{"formula": "hexagonal SiP2O7", "sg": "P63/m", "case": "Si-site vacancy (VSi)", "xc": "HSE06", "double donor level (2+/+) above E_v [eV]": 0.45, "double donor level (2+/+) below E_c [eV]": 7.74, "donor level (+/0) above E_v [eV]": 1.41, "donor level (+/0) below E_c [eV]": 6.77, "acceptor level (0/-) above E_v [eV]": 2.65, "acceptor level (0/-) below E_c [eV]": 5.54}